Simulation summary

compound, space group, functional, result, measured
BaAg2SiSe4, #121, r²SCAN and r²SCAN+rVV10, refractive indices for light polarised (across c) 2.653; refractive indices for light polarised (along c) 2.412, -
MgScO(BO3), #26, DFT (r2SCAN), refractive indices for light polarised (along a) 1.794; refractive indices for light polarised (along b) 1.860; refractive indices for light polarised (along c) 1.796, -
Ba2OS, #31, DFT (r2SCAN), refractive indices for light polarised (along a) 2.060; refractive indices for light polarised (along b) 2.072; refractive indices for light polarised (along c) 2.070, -
BaCu2SiSe3S, #1, DFT (r2SCAN), refractive indices for light polarised (at θ = 2° from z and φ = −91° from x) 2.262; refractive indices for light polarised (at θ = 89° from z and φ = 47° from x) 2.628; refractive indices for light polarised (at θ = 89° from z and φ = 137° from x) 2.675, -
barium strontium zinc arsenide BaSrZnAs2, #36, DFT (r2SCAN), refractive indices for light polarised (along a) 3.093; refractive indices for light polarised (along b) 3.057; refractive indices for light polarised (along c) 3.085, -
MgHg2CdS4, I-42m, r²SCAN and r²SCAN+rVV10, refractive indices for light polarised (across c) 2.513; refractive indices for light polarised (along c) 2.464, -
ZrTiO4, P21212, DFT (r2SCAN), refractive indices for light polarised (along a) 2.429; refractive indices for light polarised (along b) 2.414; refractive indices for light polarised (along c) 2.288, "ZrTiO4 (Pbcn): refractive index 2.2 (film, at 500 nm)"
ordered Mg0.8Hg0.2S, #160, DFT (r2SCAN), refractive indices for light polarised (across c) 2.137; refractive indices for light polarised (along c) 2.068, -